Calculated properties

r²SCAN predicts that La₃Hg (P6₃/mmc) has a volume of the unit cell (Z = 2) of 253.4 Å³.
r2SCAN+rVV10 gives HgCd4Te5 (R3m) a volume of the unit cell (hexagonal axes) of 1039 Å³ and a number of formula units Z of 3.